Simulation summary

DFT (r2SCAN) predicts that Ga3NP2 (space group P3m1) has a formation energy of -0.33 eV per atom.

PET-MAD-S 1.6 (machine-learned potential) predicts that Al2InScN4 (space group P-4m2) has a formation energy of -1.24 eV per atom.

DFT (r2SCAN) predicts that Cu13Ge2 (space group P-1) has a formation energy of 0.02 eV per atom.

DFT (r2SCAN) gives ScAlIrO6 (space group P-31c) a formation energy of -2.27 eV per atom.